1. YHfOx glass (Y:Hf = 68:32): r²SCAN (remark: a learned potential made the glass) low-frequency dielectric constant 19.780
2. Ti₃Au₂In₃ [P6̄2m]: r²SCAN EFG tensor eigenvalue Vzz for Ti 4.28 ×10²¹ V/m², asymmetry parameter η of the Ti EFG tensor 0.47, unsigned quadrupole coupling constant (QCC) of Ti 25.6 MHz, highest-frequency Ti NQR line 5.36 MHz, EFG tensor eigenvalue Vzz for In -10.8 ×10²¹ V/m², asymmetry parameter η of the In EFG tensor 0.41
3. Cs₂PdHg₂H₄ [I4/mmm]: r²SCAN formation enthalpy -0.24 eV atom⁻¹
4. GaBNP [Pmc2₁]: r²SCAN ρ 4.408 g/cm3, mean nearest-neighbour (NN) spacing 1.798 Å, unit-cell parameter a 3.231 Å, cell length b 5.682 Å, unit-cell edge length c 5.151 Å, ⟨dNN⟩ (Ga site, 2-fold coordination) 1.987 Å
5. Ca2NiPt4Sn3 [P-4m2]: r²SCAN (ρλ)_max (worst transport axis) 34.6 ×10⁻¹⁶ Ω m²
6. La2GeS [I41/amd], (100) surface: r2SCAN+rVV10 work function Φ 3.27 eV
7. La₄PtTe₃ [Cmmm]: r2SCAN+rVV10 44 component of the elastic stiffness tensor in Voigt notation 18.0 GPa, 55 component of the elastic stiffness tensor in Voigt notation 44.4 GPa, 66 component of the elastic stiffness tensor in Voigt notation 20.2 GPa
8. C₁₆H₃₉NaO₆Si₃ [R3]: r2SCAN+rVV10 cell volume per atom 8.7 Å^3/atom
9. MoNiSi [Pnma]: r²SCAN Re εr at 633 nm wavelength 4.1, ε″(633 nm) 24
10. YbBiO₄ [P2/c]: r²SCAN calculated Eg^dir 0.66 eV, calculated band gap with SOC 0.45 eV
11. Ni₉O₁₀ [P1̄]: r2SCAN+U modulus of rigidity 98 GPa, Young modulus 250 GPa
12. MgMnPt₂N [P4/mmm]: LDA (remark: not the ground state) N(E) within ~0.2 eV of EF 0.637 states/eV per atom, spin polarization ratio near the Fermi energy 13.26 %, maximum spin magnetic moment on a single atom 2.123 μ_B